Compound, Space group, Theory, Remark, Result
tetragonal MgAs4, P41212, HSE06+SOC, -, intrinsic electrical conductivity in the a direction divided by the relaxation time at 900 K 0.0015 ×10¹⁸ per Ω m s; ratio of c-axis electrical conductivity to relaxation time at 900 K without doping 0.0012 ×10¹⁸ per Ω m s
orthorhombic lead palladium oxide, Imma, HSE06+SOC, -, "intrinsic electrical conductivity in the a direction divided by the relaxation time at 600 K 0.00052 ×10¹⁸ per Ω m s; intrinsic electrical conductivity in the a direction divided by the relaxation time at 900 K 0.020 ×10¹⁸ per Ω m s; σb/τ (undoped, 600 K) 0.00041 ×10¹⁸ per Ω m s; σb/τ (undoped, 900 K) 0.017 ×10¹⁸ per Ω m s; ratio of c-axis electrical conductivity to relaxation time at 600 K without doping 0.00058 ×10¹⁸ per Ω m s; ratio of c-axis electrical conductivity to relaxation time at 900 K without doping 0.023 ×10¹⁸ per Ω m s"
tetragonal Cu2InBS4, I-4, r²SCAN+SOC, -, ratio of electrical conductivity to relaxation time at 900 K without doping 0.0010 ×10¹⁸ per Ω m s
tetragonal BWO, P42/mnm, r²SCAN+SOC, -, intrinsic electrical conductivity in the a direction divided by the relaxation time at 900 K 0.00091 ×10¹⁸ per Ω m s; ratio of c-axis electrical conductivity to relaxation time at 900 K without doping 0.0014 ×10¹⁸ per Ω m s
orthorhombic K2AgP, Cmcm, r²SCAN+SOC, "The undoped crystal's own electrons and holes change the coefficient by 10 μV/K or more up to 10¹⁸ per cm³ at 900 K, and the second set's often at heavier doping and lower temperature too. Those values hang on the gap, and on giving electrons and holes the same relaxation time. r2SCAN usually makes a gap too narrow. HSE06 gives these bands a gap of 1.83 eV", "intrinsic electrical conductivity in the a direction divided by the relaxation time at 900 K 0.00071 ×10¹⁸ per Ω m s; σb/τ (undoped, 900 K) 0.00066 ×10¹⁸ per Ω m s; ratio of c-axis electrical conductivity to relaxation time at 900 K without doping 0.0031 ×10¹⁸ per Ω m s"
tetragonal indium(II) selenide, I4/mmm, r²SCAN+SOC, "The undoped crystal's own electrons and holes change the coefficient by 10 μV/K or more up to 10²⁰ per cm³ at 300 K, up to 10²⁰ at 600 K and up to 10²⁰ at 900 K, and the second set's often at heavier doping and lower temperature too. Those values, of which some even have their sign reversed, hang on the overlap, and on giving electrons and holes the same relaxation time. r2SCAN can close a real gap. HSE06 gives these bands a gap of 0.13 eV", intrinsic electrical conductivity in the a direction divided by the relaxation time at room temperature 6.5 ×10¹⁸ per Ω m s; intrinsic electrical conductivity in the a direction divided by the relaxation time at 600 K 10 ×10¹⁸ per Ω m s; intrinsic electrical conductivity in the a direction divided by the relaxation time at 900 K 16 ×10¹⁸ per Ω m s; ratio of c-axis electrical conductivity to relaxation time at room temperature without doping 13 ×10¹⁸ per Ω m s; ratio of c-axis electrical conductivity to relaxation time at 600 K without doping 22 ×10¹⁸ per Ω m s; ratio of c-axis electrical conductivity to relaxation time at 900 K without doping 33 ×10¹⁸ per Ω m s
orthorhombic SrCaSn, Pnma, HSE06+SOC, -, ratio of c-axis electrical conductivity to relaxation time at room temperature without doping 2.7e-06 ×10¹⁸ per Ω m s; ratio of c-axis electrical conductivity to relaxation time at 600 K without doping 0.0044 ×10¹⁸ per Ω m s; ratio of c-axis electrical conductivity to relaxation time at 900 K without doping 0.076 ×10¹⁸ per Ω m s
rhombohedral ordered Sn0.5Ge0.5Te, R-3m, HSE06+SOC, -, intrinsic electrical conductivity in the a direction divided by the relaxation time at room temperature 0.031 ×10¹⁸ per Ω m s; intrinsic electrical conductivity in the a direction divided by the relaxation time at 600 K 0.80 ×10¹⁸ per Ω m s; intrinsic electrical conductivity in the a direction divided by the relaxation time at 900 K 4.0 ×10¹⁸ per Ω m s; ratio of c-axis electrical conductivity to relaxation time at room temperature without doping 0.024 ×10¹⁸ per Ω m s; ratio of c-axis electrical conductivity to relaxation time at 600 K without doping 0.76 ×10¹⁸ per Ω m s; ratio of c-axis electrical conductivity to relaxation time at 900 K without doping 4.0 ×10¹⁸ per Ω m s
monoclinic RhSnS, P21/c, HSE06+SOC, -, undoped electrical conductivity over relaxation time along the third principal axis at room temperature 0.00015 ×10¹⁸ per Ω m s; undoped electrical conductivity over relaxation time along the third principal axis at 600 K 0.074 ×10¹⁸ per Ω m s; undoped electrical conductivity over relaxation time along the third principal axis at 900 K 0.73 ×10¹⁸ per Ω m s
hexagonal CaPdTe, P63/mmc, r²SCAN+SOC, "The undoped crystal's own electrons and holes change the coefficient by 10 μV/K or more up to 10¹⁸ per cm³ at 300 K, up to 10¹⁹ at 600 K and up to 10²⁰ at 900 K, and the second set's often at heavier doping and lower temperature too. Those values hang on the gap, and on giving electrons and holes the same relaxation time. r2SCAN usually makes a gap too narrow. HSE06 gives these bands a gap of 0.14 eV", intrinsic electrical conductivity in the a direction divided by the relaxation time at room temperature 0.63 ×10¹⁸ per Ω m s; intrinsic electrical conductivity in the a direction divided by the relaxation time at 600 K 2.4 ×10¹⁸ per Ω m s; intrinsic electrical conductivity in the a direction divided by the relaxation time at 900 K 6.3 ×10¹⁸ per Ω m s; ratio of c-axis electrical conductivity to relaxation time at room temperature without doping 0.074 ×10¹⁸ per Ω m s; ratio of c-axis electrical conductivity to relaxation time at 600 K without doping 0.38 ×10¹⁸ per Ω m s; ratio of c-axis electrical conductivity to relaxation time at 900 K without doping 1.3 ×10¹⁸ per Ω m s
HgCd2Se3, Cc, r²SCAN+SOC, "The undoped crystal's own electrons and holes change the coefficient by 10 μV/K or more up to 10¹⁸ per cm³ at 600 K and up to 10¹⁹ at 900 K, and the second set's often at heavier doping and lower temperature too. Those values, of which some even have their sign reversed, hang on the gap, and on giving electrons and holes the same relaxation time. r2SCAN usually makes a gap too narrow. HSE06 gives these bands a gap of 0.81 eV", σ/τ in the direction of maximum conductivity at zero doping and T = 300 K 0.0010 ×10¹⁸ per Ω m s; σ/τ in the direction of maximum conductivity at zero doping and T = 600 K 0.10 ×10¹⁸ per Ω m s; σ/τ in the direction of maximum conductivity at zero doping and T = 900 K 0.54 ×10¹⁸ per Ω m s; second-largest eigenvalue of the σ/τ tensor at zero doping and 300 K 0.0010 ×10¹⁸ per Ω m s; second-largest eigenvalue of the σ/τ tensor at zero doping and 600 K 0.098 ×10¹⁸ per Ω m s; second-largest eigenvalue of the σ/τ tensor at zero doping and 900 K 0.53 ×10¹⁸ per Ω m s
monoclinic LaBiO4, P21/c, r²SCAN+SOC, "The undoped crystal's own electrons and holes change the coefficient by 10 μV/K or more up to 10¹⁸ per cm³ at 900 K, and the second set's often at heavier doping and lower temperature too. Those values hang on the gap, and on giving electrons and holes the same relaxation time. r2SCAN usually makes a gap too narrow. HSE06 gives these bands a gap of 2.23 eV", σ/τ in the direction of maximum conductivity at zero doping and T = 900 K 0.0028 ×10¹⁸ per Ω m s; second-largest eigenvalue of the σ/τ tensor at zero doping and 900 K 0.0024 ×10¹⁸ per Ω m s; undoped electrical conductivity over relaxation time along the third principal axis at 900 K 0.0015 ×10¹⁸ per Ω m s
Sr2CaIn2As4, C2/m, r²SCAN+SOC, "The undoped crystal's own electrons and holes change the coefficient by 10 μV/K or more up to 10¹⁸ per cm³ at 600 K and up to 10¹⁹ at 900 K, and the second set's often at heavier doping and lower temperature too. Those values, of which some even have their sign reversed, hang on the gap, and on giving electrons and holes the same relaxation time. r2SCAN usually makes a gap too narrow. HSE06 gives these bands a gap of 0.73 eV", σ/τ in the direction of maximum conductivity at zero doping and T = 300 K 0.00044 ×10¹⁸ per Ω m s; σ/τ in the direction of maximum conductivity at zero doping and T = 600 K 0.11 ×10¹⁸ per Ω m s; σ/τ in the direction of maximum conductivity at zero doping and T = 900 K 0.91 ×10¹⁸ per Ω m s; second-largest eigenvalue of the σ/τ tensor at zero doping and 300 K 0.00033 ×10¹⁸ per Ω m s; second-largest eigenvalue of the σ/τ tensor at zero doping and 600 K 0.079 ×10¹⁸ per Ω m s; second-largest eigenvalue of the σ/τ tensor at zero doping and 900 K 0.62 ×10¹⁸ per Ω m s
triclinic BaAu2SnSe3S, P1, HSE06+SOC, -, σ/τ in the direction of maximum conductivity at zero doping and T = 600 K 1.4e-05 ×10¹⁸ per Ω m s; σ/τ in the direction of maximum conductivity at zero doping and T = 900 K 0.0020 ×10¹⁸ per Ω m s; second-largest eigenvalue of the σ/τ tensor at zero doping and 600 K 1e-05 ×10¹⁸ per Ω m s; second-largest eigenvalue of the σ/τ tensor at zero doping and 900 K 0.0013 ×10¹⁸ per Ω m s; undoped electrical conductivity over relaxation time along the third principal axis at 600 K 1e-05 ×10¹⁸ per Ω m s; undoped electrical conductivity over relaxation time along the third principal axis at 900 K 0.0013 ×10¹⁸ per Ω m s
rhombohedral HgGa4As4Se, R3m, HSE06+SOC, -, ratio of electrical conductivity to relaxation time at 600 K without doping 0.00039 ×10¹⁸ per Ω m s; ratio of electrical conductivity to relaxation time at 900 K without doping 0.014 ×10¹⁸ per Ω m s
rhombohedral Sb2Se2S, R-3m, r²SCAN+SOC, "The undoped crystal's own electrons and holes change the coefficient by 10 μV/K or more up to 10¹⁸ per cm³ at 300 K, up to 10¹⁹ at 600 K and up to 10²⁰ at 900 K, and the second set's often at heavier doping and lower temperature too. Those values hang on the gap, and on giving electrons and holes the same relaxation time. r2SCAN usually makes a gap too narrow. HSE06 gives these bands a gap of 0.18 eV", intrinsic electrical conductivity in the a direction divided by the relaxation time at room temperature 0.13 ×10¹⁸ per Ω m s; intrinsic electrical conductivity in the a direction divided by the relaxation time at 600 K 0.70 ×10¹⁸ per Ω m s; intrinsic electrical conductivity in the a direction divided by the relaxation time at 900 K 2.0 ×10¹⁸ per Ω m s; ratio of c-axis electrical conductivity to relaxation time at 600 K without doping 0.53 ×10¹⁸ per Ω m s; ratio of c-axis electrical conductivity to relaxation time at 900 K without doping 1.2 ×10¹⁸ per Ω m s
trigonal Bi2Ge2S5, P-3m1, r²SCAN+SOC, "The undoped crystal's own electrons and holes change the coefficient by 10 μV/K or more up to 10¹⁹ per cm³ at 600 K and up to 10²⁰ at 900 K, and the second set's often at heavier doping and lower temperature too. Those values hang on the gap, and on giving electrons and holes the same relaxation time. r2SCAN usually makes a gap too narrow. HSE06 gives these bands a gap of 0.62 eV", ratio of electrical conductivity to relaxation time at room temperature without doping 0.0011 ×10¹⁸ per Ω m s; ratio of electrical conductivity to relaxation time at 600 K without doping 0.14 ×10¹⁸ per Ω m s; ratio of electrical conductivity to relaxation time at 900 K without doping 0.85 ×10¹⁸ per Ω m s
tetragonal zinc indium telluride, P-42m, HSE06+SOC, -, ratio of electrical conductivity to relaxation time at 600 K without doping 2.4e-05 ×10¹⁸ per Ω m s; ratio of electrical conductivity to relaxation time at 900 K without doping 0.0028 ×10¹⁸ per Ω m s
Bi3InSn2Se8, C2/m, HSE06+SOC, -, σ/τ in the direction of maximum conductivity at zero doping and T = 300 K 0.61 ×10¹⁸ per Ω m s; σ/τ in the direction of maximum conductivity at zero doping and T = 600 K 3.8 ×10¹⁸ per Ω m s; σ/τ in the direction of maximum conductivity at zero doping and T = 900 K 8.4 ×10¹⁸ per Ω m s; second-largest eigenvalue of the σ/τ tensor at zero doping and 300 K 0.35 ×10¹⁸ per Ω m s; second-largest eigenvalue of the σ/τ tensor at zero doping and 600 K 2.1 ×10¹⁸ per Ω m s; second-largest eigenvalue of the σ/τ tensor at zero doping and 900 K 4.4 ×10¹⁸ per Ω m s
orthorhombic ordered Hg0.5Cd0.5S, Pmn21, r²SCAN+SOC, "The undoped crystal's own electrons and holes change the coefficient by 10 μV/K or more up to 10¹⁸ per cm³ at 600 K and up to 10¹⁹ at 900 K, and the second set's often at heavier doping and lower temperature too. Those values, of which some even have their sign reversed, hang on the gap, and on giving electrons and holes the same relaxation time. r2SCAN usually makes a gap too narrow. HSE06 gives these bands a gap of 1.25 eV", "intrinsic electrical conductivity in the a direction divided by the relaxation time at 600 K 0.0082 ×10¹⁸ per Ω m s; intrinsic electrical conductivity in the a direction divided by the relaxation time at 900 K 0.12 ×10¹⁸ per Ω m s; σb/τ (undoped, 600 K) 0.0074 ×10¹⁸ per Ω m s; σb/τ (undoped, 900 K) 0.11 ×10¹⁸ per Ω m s; ratio of c-axis electrical conductivity to relaxation time at 600 K without doping 0.0076 ×10¹⁸ per Ω m s; ratio of c-axis electrical conductivity to relaxation time at 900 K without doping 0.12 ×10¹⁸ per Ω m s"
rhombohedral AuIrSe2, R-3m, HSE06+SOC, -, ratio of electrical conductivity to relaxation time at 900 K without doping 0.0037 ×10¹⁸ per Ω m s
orthorhombic InSiP3, Pnma, r²SCAN+SOC, "The undoped crystal's own electrons and holes change the coefficient by 10 μV/K or more up to 10¹⁸ per cm³ at 300 K, up to 10¹⁹ at 600 K and up to 10²⁰ at 900 K, and the second set's often at heavier doping and lower temperature too. Those values, of which some even have their sign reversed, hang on the gap, and on giving electrons and holes the same relaxation time. r2SCAN usually makes a gap too narrow. HSE06 gives these bands a gap of 0.50 eV", ratio of electrical conductivity to relaxation time at room temperature without doping 0.069 ×10¹⁸ per Ω m s; ratio of electrical conductivity to relaxation time at 600 K without doping 0.98 ×10¹⁸ per Ω m s; ratio of electrical conductivity to relaxation time at 900 K without doping 3.1 ×10¹⁸ per Ω m s
tetragonal BaZnSbF, P4/nmm, r²SCAN+SOC, "The undoped crystal's own electrons and holes change the coefficient by 10 μV/K or more up to 10²⁰ per cm³ at 300 K, up to 10²⁰ at 600 K and up to 10²¹ at 900 K, and the second set's often at heavier doping and lower temperature too. Those values, of which some even have their sign reversed, hang on the overlap, and on giving electrons and holes the same relaxation time. r2SCAN can close a real gap", intrinsic electrical conductivity in the a direction divided by the relaxation time at room temperature 28 ×10¹⁸ per Ω m s; intrinsic electrical conductivity in the a direction divided by the relaxation time at 600 K 36 ×10¹⁸ per Ω m s; intrinsic electrical conductivity in the a direction divided by the relaxation time at 900 K 42 ×10¹⁸ per Ω m s
TlSe-type In0.5Ga0.5Te, -, r²SCAN+SOC, "The undoped crystal's own electrons and holes change the coefficient by 10 μV/K or more up to 10²⁰ per cm³ at 300 K, up to 10²⁰ at 600 K and up to 10²⁰ at 900 K, and the second set's often at heavier doping and lower temperature too. Those values, of which some even have their sign reversed, hang on the overlap, and on giving electrons and holes the same relaxation time. r2SCAN can close a real gap. HSE06 gives these bands a gap of 0.05 eV", ratio of electrical conductivity to relaxation time at room temperature without doping 4.5 ×10¹⁸ per Ω m s; ratio of electrical conductivity to relaxation time at 600 K without doping 8.8 ×10¹⁸ per Ω m s; ratio of electrical conductivity to relaxation time at 900 K without doping 14 ×10¹⁸ per Ω m s